Computed values

At the r2SCAN meta-GGA level, Ir₄Sc₅Si₁₀ (space group P4/mbm) shows a bulk modulus B of 153 GPa.
According to r2SCAN+U, BaEu₂Mn₂O₇ (space group Cmcm) has a shortest Mn–O bond length of 1.96 Å, a shortest Eu–O bond length of 2.29 Å and a shortest Ba–O bond length of 2.70 Å.
At the r2SCAN+U level, BaF₄MoO (space group Pbcm) shows an effective density of states at the valence band edge at 300 K of 4.5e+20 cm^-3, an E(VB) − E(VB−1) in the spin channel of the valence-band maximum of 0.00 eV and a separation of the valence-band edges of the two spin channels of 2.71 eV.
According to r2SCAN meta-GGA, Y2AgAu (space group Fm-3m) has an average Bader volume of Y of 16.3 Å3, an average Bader volume of Ag of 28.1 Å3 and an average Bader volume of Au of 32.7 Å3.
According to r2SCAN+U, NaBaCe2(CO3)4F (space group P63/mmc) has a size of the Ba NMR quadrupolar coupling C_Q of 48.2 MHz, a highest pure quadrupole resonance frequency of barium of 24.1 MHz, a V_zz(F) of 3.55 ×10²¹ V/m² and an asymmetry parameter η of the F EFG tensor of 0.00.
At the r2SCAN+rVV10 level, Bi₂SSr₄ (space group Cmce) shows a calculated smallest direct gap of 0.98 eV and a calculated band gap including spin-orbit coupling of 0.61 eV.
At the r2SCAN meta-GGA level, amorphous Si89Al11 oxynitride with 82% N (remark: a learned potential made the glass) shows a static dielectric constant of 8.768.
At the r2SCAN meta-GGA level, Ni₂Pt₃Ru (space group Cmmm) shows an occupation n_3d per Ni atom of 8.7, a DOS-weighted average of E − E_F over occupied Ni 3d states of -1.99 eV, an occupation n_4d per Ru atom of 7.2, a DOS-weighted average of E − E_F over occupied Ru 4d states of -3.11 eV, an occupation n_5d per Pt atom of 8.9 and a DOS-weighted average of E − E_F over occupied Pt 5d states of -3.94 eV.
According to r2SCAN meta-GGA, the (001) AsGePZn surface (space group I2₁2₁2₁) has a surface energy γ of 0.83 J/m^2.
According to r2SCAN meta-GGA, AgCaO₉P₃ (space group P-1) has an elastic stiffness constant C11 of 176 GPa, an elastic stiffness constant C12 of 43.0 GPa, an elastic stiffness constant C13 of 44.8 GPa, an elastic stiffness constant C22 of 103 GPa, an elastic stiffness constant C23 of 45.9 GPa and an elastic stiffness constant C33 of 88.2 GPa.
According to r2SCAN meta-GGA, NiScSi (space group Pnma) has an E_f of -0.91 eV per atom.
At the r2SCAN+rVV10 level, a neutral In vacancy in C14H12InN5O8 (space group Aea2) (In-rich) shows a defect formation energy (no ionic relaxation) of 10.07 eV and a change in total magnetic moment of 1 μB.